Q: What does DFT (r2SCAN) give for Ga<sub>4</sub>Ta<sub>11</sub> [P2/m, No. 10]?
A: The energy above the ground-state hull is 39 meV/atom, the atomization energy per atom is 6.80 eV atom⁻¹, the density of states at the Fermi energy is 0.57 per eV per atom, the band-structure Sommerfeld coefficient γ<sub>band</sub> is 20.2 mJ/(mol K²), the calculated density is 14.67 g/cm3 and the formation energy E<sub>f</sub> calculated with spin–orbit coupling (SOC) is -0.215 eV atom⁻¹.

Q: What does DFT (r2SCAN) give for Y2ZnC [P63/mmc]?
A: The energy above the ground-state hull is 121 meV/atom, the atomization energy per atom is 4.65 eV atom⁻¹, the density of states at the Fermi energy is 0.20 per eV per atom, the band-structure Sommerfeld coefficient γ<sub>band</sub> is 1.88 mJ/(mol K²) and the calculated density is 5.01 g/cm3.

Q: What does DFT (r2SCAN) give for Pt<sub>2</sub>La<sub>2</sub>Si [Immm, No. 71]?
A: The energy above the ground-state hull is 133 meV/atom, the atomization energy per atom is 5.90 eV atom⁻¹, the density of states at the Fermi energy is 0.45 per eV per atom, the band-structure Sommerfeld coefficient γ<sub>band</sub> is 5.25 mJ/(mol K²), the calculated density is 10.37 g/cm3 and the formation energy E<sub>f</sub> calculated with spin–orbit coupling (SOC) is -1.107 eV atom⁻¹.

Task: estimate the DFT (r2SCAN) result for Y3TaPd12 [P4/mmm].
Answer: energy above the ground-state hull 0.0 meV/atom, atomization energy per atom 5.14 eV atom⁻¹, density of states at the Fermi energy 0.18 per eV per atom, band-structure Sommerfeld coefficient γ<sub>band</sub> 6.9 mJ/(mol K²), calculated density 10.76 g/cm3 and formation energy E<sub>f</sub> calculated with spin–orbit coupling (SOC) -0.791 eV atom⁻¹

Task: estimate the DFT (r2SCAN) result for InNi<sub>2</sub>Y [P6<sub>3</sub>/mmc, No. 194].
Answer: energy above the ground-state hull 69 meV/atom, atomization energy per atom 4.35 eV atom⁻¹, density of states at the Fermi energy 0.68 per eV per atom, band-structure Sommerfeld coefficient γ<sub>band</sub> 6.40 mJ/(mol K²) and calculated density 7.57 g/cm3

Q: What does r²SCAN+rVV10 give for Au<sub>2</sub>PoS [Cm, No. 8]?
A: The energy above the ground-state hull is 46 meV/atom, the atomization energy per atom is 3.29 eV atom⁻¹, the density of states at the Fermi energy is 0.14 per eV per atom, the band-structure Sommerfeld coefficient γ<sub>band</sub> is 1.28 mJ/(mol K²), the calculated density is 10.79 g/cm3 and the formation energy E<sub>f</sub> calculated with spin–orbit coupling (SOC) is 0.045 eV atom⁻¹.

Task: estimate the DFT (r2SCAN) result for Mn<sub>3</sub>As [Cmcm, No. 63].
Answer: energy above the ground-state hull 0.0 meV/atom, atomization energy per atom 3.41 eV atom⁻¹, density of states at the Fermi energy 0.57 per eV per atom, band-structure Sommerfeld coefficient γ<sub>band</sub> 5.36 mJ/(mol K²) and calculated density 6.51 g/cm3

Task: estimate the DFT (r2SCAN) result for ZrTi5 [Cmmm].
Answer: energy above the ground-state hull 101 meV/atom, atomization energy per atom 4.75 eV atom⁻¹, density of states at the Fermi energy 1.35 per eV per atom, band-structure Sommerfeld coefficient γ<sub>band</sub> 19.08 mJ/(mol K²) and calculated density 4.98 g/cm3

Task: estimate the DFT (r2SCAN) result for Mn<sub>2</sub>CuS<sub>4</sub> [Fd-3m, No. 227].
Answer: energy above the ground-state hull 0.0 meV/atom, atomization energy per atom 3.96 eV atom⁻¹, density of states at the Fermi energy 0.37 per eV per atom, band-structure Sommerfeld coefficient γ<sub>band</sub> 6.16 mJ/(mol K²) and calculated density 4.14 g/cm3

Q: What does r²SCAN+rVV10 give for InBa<sub>5</sub>I<sub>4</sub> [I4/m, No. 87]?
A: The energy above the ground-state hull is 0.0 meV/atom, the atomization energy per atom is 3.39 eV atom⁻¹, the density of states at the Fermi energy is 0.33 per eV per atom, the band-structure Sommerfeld coefficient γ<sub>band</sub> is 7.7 mJ/(mol K²), the calculated density is 4.96 g/cm3 and the formation energy E<sub>f</sub> calculated with spin–orbit coupling (SOC) is -1.419 eV atom⁻¹.

Task: estimate the DFT (r2SCAN) result for Al<sub>3</sub>PdMg<sub>2</sub> [R-3m, No. 166].
Answer: energy above the ground-state hull 36 meV/atom, atomization energy per atom 3.42 eV atom⁻¹, density of states at the Fermi energy 0.34 per eV per atom, band-structure Sommerfeld coefficient γ<sub>band</sub> 4.86 mJ/(mol K²) and calculated density 3.81 g/cm3

Q: What does r²SCAN+U give for Ru<sub>2</sub>CrSr<sub>6</sub>O<sub>12</sub> [C2/m, No. 12]?
A: The energy above the ground-state hull is 6 meV/atom, the density of states at the Fermi energy is 0.34 per eV per atom, the band-structure Sommerfeld coefficient γ<sub>band</sub> is 16.8 mJ/(mol K²) and the calculated density is 5.67 g/cm3.

Q: What does DFT (r2SCAN) give for Au<sub>3</sub>Pd<sub>9</sub>La [C2/m, No. 12]?
A: The energy above the ground-state hull is 52 meV/atom, the atomization energy per atom is 4.21 eV atom⁻¹, the density of states at the Fermi energy is 0.83 per eV per atom, the band-structure Sommerfeld coefficient γ<sub>band</sub> is 25.5 mJ/(mol K²), the calculated density is 12.44 g/cm3 and the formation energy E<sub>f</sub> calculated with spin–orbit coupling (SOC) is -0.289 eV atom⁻¹.

Task: estimate the DFT (r2SCAN) result for Ga<sub>4</sub>Sr<sub>5</sub>Ba [C2/m, No. 12].
Answer: energy above the ground-state hull 113 meV/atom, atomization energy per atom 2.54 eV atom⁻¹, density of states at the Fermi energy 0.70 per eV per atom, band-structure Sommerfeld coefficient γ<sub>band</sub> 16.5 mJ/(mol K²) and calculated density 3.94 g/cm3

Q: What does r²SCAN+rVV10 give for Sr<sub>5</sub>Ge<sub>2</sub>Bi<sub>2</sub> [Cmce, No. 64]?
A: The energy above the ground-state hull is 75 meV/atom, the atomization energy per atom is 3.42 eV atom⁻¹, the density of states at the Fermi energy is 0.15 per eV per atom, the band-structure Sommerfeld coefficient γ<sub>band</sub> is 3.24 mJ/(mol K²), the calculated density is 5.33 g/cm3 and the formation energy E<sub>f</sub> calculated with spin–orbit coupling (SOC) is -0.872 eV atom⁻¹.

Q: What does r²SCAN+rVV10 give for Cr<sub>2</sub>AsTe<sub>6</sub> [P-31m, No. 162]?
A: The energy above the ground-state hull is 32 meV/atom, the atomization energy per atom is 3.07 eV atom⁻¹, the density of states at the Fermi energy is 0.38 per eV per atom, the band-structure Sommerfeld coefficient γ<sub>band</sub> is 8.19 mJ/(mol K²), the calculated density is 6.61 g/cm3 and the formation energy E<sub>f</sub> calculated with spin–orbit coupling (SOC) is -0.234 eV atom⁻¹.

Task: estimate the DFT (r2SCAN) result for B19 PdTi.
Answer: energy above the ground-state hull 6 meV/atom, atomization energy per atom 4.94 eV atom⁻¹, density of states at the Fermi energy 0.92 per eV per atom, band-structure Sommerfeld coefficient γ<sub>band</sub> 4.32 mJ/(mol K²) and calculated density 8.25 g/cm3

Q: What does DFT (r2SCAN) give for GaNi<sub>7</sub>B<sub>2</sub> [I4/mmm, No. 139]?
A: The energy above the ground-state hull is 62 meV/atom, the atomization energy per atom is 5.03 eV atom⁻¹, the density of states at the Fermi energy is 0.56 per eV per atom, the band-structure Sommerfeld coefficient γ<sub>band</sub> is 13.2 mJ/(mol K²) and the calculated density is 8.35 g/cm3.

Q: What does DFT (r2SCAN) give for AlCaF<sub>6</sub> [Fm-3m, No. 225]?
A: The energy above the ground-state hull is 138 meV/atom, the atomization energy per atom is 4.76 eV atom⁻¹, the density of states at the Fermi energy is 1.06 per eV per atom, the band-structure Sommerfeld coefficient γ<sub>band</sub> is 20.08 mJ/(mol K²) and the calculated density is 2.29 g/cm3.

Task: estimate the DFT (r2SCAN) result for Pt<sub>4</sub>Sc<sub>3</sub>Ca [P4/mmm, No. 123].
Answer: energy above the ground-state hull 0.0 meV/atom, atomization energy per atom 5.85 eV atom⁻¹, density of states at the Fermi energy 0.49 per eV per atom, band-structure Sommerfeld coefficient γ<sub>band</sub> 9.28 mJ/(mol K²), calculated density 10.68 g/cm3 and formation energy E<sub>f</sub> calculated with spin–orbit coupling (SOC) -1.210 eV atom⁻¹

Task: estimate the DFT (r2SCAN) result for PdNi<sub>3</sub>Ca<sub>2</sub>Sb<sub>4</sub> [P-4m2, No. 115].
Answer: energy above the ground-state hull 36 meV/atom, atomization energy per atom 3.83 eV atom⁻¹, density of states at the Fermi energy 0.51 per eV per atom, band-structure Sommerfeld coefficient γ<sub>band</sub> 12.0 mJ/(mol K²), calculated density 6.93 g/cm3 and formation energy E<sub>f</sub> calculated with spin–orbit coupling (SOC) -0.590 eV atom⁻¹

Q: What does DFT (r2SCAN) give for LaMn6GaGe5 [Amm2]?
A: The energy above the ground-state hull is 100 meV/atom, the atomization energy per atom is 3.76 eV atom⁻¹, the density of states at the Fermi energy is 0.35 per eV per atom, the band-structure Sommerfeld coefficient γ<sub>band</sub> is 10.7 mJ/(mol K²) and the calculated density is 6.95 g/cm3.

Task: estimate the DFT (r2SCAN) result for In<sub>2</sub>AuPdLa [P4/nmm, No. 129].
Answer: energy above the ground-state hull 38 meV/atom, atomization energy per atom 3.97 eV atom⁻¹, density of states at the Fermi energy 0.59 per eV per atom, band-structure Sommerfeld coefficient γ<sub>band</sub> 7.00 mJ/(mol K²), calculated density 9.46 g/cm3 and formation energy E<sub>f</sub> calculated with spin–orbit coupling (SOC) -0.730 eV atom⁻¹

Task: estimate the r²SCAN+rVV10 result for ScLa<sub>4</sub>S<sub>7</sub> [Cm, No. 8].
Answer: energy above the ground-state hull 46 meV/atom, atomization energy per atom 5.99 eV atom⁻¹, density of states at the Fermi energy 0.14 per eV per atom, band-structure Sommerfeld coefficient γ<sub>band</sub> 4.1 mJ/(mol K²) and calculated density 4.59 g/cm3